Simulation summary

Crystal; Space group; Theory; Remark; Result
Gd₄S₃Si; I4/mmm; r2SCAN meta-GGA; -; "convex hull distance ΔE_hull 0.0 meV per atom; cohesive energy 5.66 eV per atom; D(EF) 0.37 per eV per atom; bare Sommerfeld coefficient 6.96 mJ/(mol K²); crystallographic density Dx 6.83 g/cm^3"
AlAu₅Mn; P4/mmm; r2SCAN meta-GGA; -; "convex hull distance ΔE_hull 21 meV per atom; cohesive energy 3.67 eV per atom; D(EF) 0.31 per eV per atom; bare Sommerfeld coefficient 5.11 mJ/(mol K²); crystallographic density Dx 14.35 g/cm^3; spin-orbit-corrected formation energy per atom -0.263 eV per atom"
Ge₄Ni₂VZr; P4mm; PBEsol+DMFT; -; electronic specific-heat coefficient γ 26.296 mJ/(mol K²)
Ga5P3As2; I-4m2; r2SCAN meta-GGA; -; "minimum optical phonon frequency ω_min at the Γ point (imaginary modes negative) 64.84 cm^-1; coefficient of linear expansion at 300 K averaged over the three principal axes 5.014 ppm/K; Gruneisen gamma at 300 K 0.703; Cp (300 K) 223.9 J/(mol K); S(298.15 K) 287.6 J/(mol K)"
MgRh4ZnGa2; P4/mmm; PBEsol+DMFT; -; electronic specific-heat coefficient γ 6.104 mJ/(mol K²)
AuNb₂S₄; P3m1; r2SCAN+rVV10; -; "convex hull distance ΔE_hull 90 meV per atom; cohesive energy 5.22 eV per atom; D(EF) 0.38 per eV per atom; bare Sommerfeld coefficient 6.30 mJ/(mol K²); crystallographic density Dx 6.48 g/cm^3; spin-orbit-corrected formation energy per atom -0.976 eV per atom"
GeIrYb; Pnma; r2SCAN meta-GGA; -; "convex hull distance ΔE_hull 0.0 meV per atom; cohesive energy 5.22 eV per atom; D(EF) 1.57 per eV per atom; bare Sommerfeld coefficient 11.13 mJ/(mol K²); crystallographic density Dx 13.21 g/cm^3; spin-orbit-corrected formation energy per atom -0.895 eV per atom"
In–Ge–As–Se glass (9 at.% In, 10 at.% Ge, 29 at.% As and 52 at.% Se); -; r2SCAN+rVV10; a learned potential made the glass; "vibrational entropy S_vib at 300 K 4.91 k_B per atom; E_ZPE 26.5 meV per atom"